Simulation summary

At the r²SCANh level, orthorhombic SrInGaO4 [Imma] shows a volume of the unit cell of 381.9 Å³ and a number of formula units Z of 4.
According to vdW-DF-cx, tetragonal Cu4BN2Cl [P4/mmm] has a volume of the unit cell of 96.23 Å³ and a number of atoms in the cell of 8.
According to PBE, ZrRhGa [P-62m] has a volume of the unit cell (9 atoms) of 154.5 Å³ and a volume per atom of 17.17 Å³.
According to r²SCAN+rVV10, triclinic Tl(IO3)(SeO4) [P-1] has a volume of the unit cell of 585.6 Å³ and a number of formula units Z of 4.
According to optB88-vdW, Ca4AlAs [P4/mmm] has a volume of the unit cell of 189.2 Å³ and a number of formula units Z of 1.
At the HSE06 level, tetragonal Ca2CuNiGe2 [P-4m2] shows a volume of the unit cell of 118.7 Å³ and a number of atoms in the cell of 6.
At the BEEF-vdW level, tetragonal Au2Bi2O2SSe [P4mm] shows a volume of the unit cell of 155.3 Å³ and a number of formula units Z of 1.
At the rev-vdW-DF2 level, vacancy-ordered double perovskite rubidium hexachloroplatinate shows a volume of the unit cell (36 atoms) of 971.8 Å³ and a volume per atom of 26.99 Å³.
At the r²SCAN level, Sc3Ag4Al4 [Immm] shows a volume of the unit cell (Z = 2) of 403.9 Å³.
At the r²SCAN+rVV10 level, monoclinic Ba2SnTe4 [P2_1/m] shows a volume of the unit cell (Z = 2) of 553.1 Å³.
According to PBE, CuPt-ordered InGaP2 has a volume of the unit cell (hexagonal axes, 12 atoms) of 283.1 Å³.
At the PET-MAD (a learned potential that was trained on r²SCAN), at its own relaxed structure and not DFT's level, zinc-blende InSb [F-43m] shows a volume of the unit cell (Z = 4) of 279.8 Å³ and a volume per atom of 34.97 Å³.